DFT results

Formula & Symmetry & Method & Remark & Result \\
\hline
Er$_3$AsS$_2$ & P$\bar{3}$m1, trigonal & r²SCAN, with independent particles & - & film extinction coefficient at 248 nm 1.30; thin-film refractive index (n) at λ = 248 nm 2.41 \\
YZrPt$_6$ & P4/mmm, tetragonal & PBEsol & without LO-TO splitting & highest Γ-point phonon frequency 217 1/cm \\